two-layer ZrTiTe4
functional: r²SCAN+rVV10
interfacial normal stiffness: 57.0 GPa/nm
shear-mode force constant per unit area: 22.4 GPa/nm
interlayer gap between outermost atomic planes: 3.17 Å